Computed values

* PtCu (space group R-3m): LDA volume of the conventional unit cell (hexagonal axes) 156.5 Å³, number of formula units Z 6
* Nb2NaKO6 (space group P4/mmm): HSE06 unit cell volume (10 atoms) 123.7 Å³, volume per atom 12.37 Å³
* GeSiO4 (space group P2): PBEsol unit-cell volume 237.0 Å³, number of formula units Z 3
* TiZrCSb (space group P-3m1): r2SCAN unit cell volume 131.7 Å³, number of formula units Z 2, volume per atom 16.46 Å³
* MnCuAs (space group Pmm2): PBEsol unit cell volume 81.95 Å³, number of formula units Z 2, volume per atom 13.66 Å³
* Ti2RuCu (space group P4mm): PET-OMat-S (machine-learned potential) unit cell volume (4 atoms) 58.44 Å³, volume per atom 14.61 Å³
* In2B2Al3Sb7 (space group R3m): PBEsol cell volume (hexagonal axes) 1150 Å³, number of formula units Z 3
* CdI2-type IrTe2: r2SCAN+rVV10 unit-cell volume 73.05 Å³, number of atoms in the cell 3